{"compound": "cubic Gd4RhIn", "space_group": "F-43m", "system": "155Gd Mössbauer resonance", "method": "r2SCAN", "average Mössbauer isomer shift (IS) referenced to a source in a matrix of SmPd3 [mm/s]": 0.12}
{"compound": "orthorhombic Gd3Ir", "space_group": "Pnma", "system": "155Gd Mössbauer resonance", "method": "r2SCAN", "average Mössbauer isomer shift (IS) referenced to a source in a matrix of SmPd3 [mm/s]": 0.05}